First-principles data

We ran isotropic Eliashberg theory in PBEsol on YCuAs2 (P4/nmm) and found that its isotropic Eliashberg T_c is 0.2 K.
We ran isotropic Eliashberg theory in r2SCAN on In2AsSe (P4/mmm) and found that its isotropic Eliashberg T_c is 0.2 K.
We ran isotropic Eliashberg theory in r2SCAN on Mg4In (I4/m) and found that its isotropic Eliashberg T_c is 0.0 K.
We ran isotropic Eliashberg theory in r2SCAN on Ti2SiAs3 (P-4m2) and found that its isotropic Eliashberg T_c is 0.5 K.
When MoRu7 (P-6m2) is calculated with isotropic Eliashberg theory in r2SCAN, the isotropic Eliashberg T_c is 2.6 K.
When Ti2Nb7Ag3Cd4 (P4/mmm) (spin-orbit: if heavy) is calculated with isotropic Eliashberg theory in r2SCAN, the isotropic Eliashberg T_c is 11.1 K.